Simulation summary

compound	space group	method	result
orthorhombic BaSr$_2$WN$_4$	Pmn2$_1$, orthorhombic	r2SCAN	shortest W–N bond length 1.86 Å; shortest Sr–N bond length 2.43 Å; shortest Ba–N bond length 2.56 Å
hexagonal MoNiP$_2$	P6$_3$/mmc, hexagonal	r2SCAN	real part ε$_1$ of the complex permittivity for 633 nm light 12; ε$_2$ at 633 nm 21